Li₂UN₂ (P3̄m1); DFT (r2SCAN); net magnetic moment: 0.00 μB per formula unit
bilayer Ruddlesden-Popper Sr₃Mo₂O₇; DFT (PBEsol); net magnetic moment: 0.00 μB per formula unit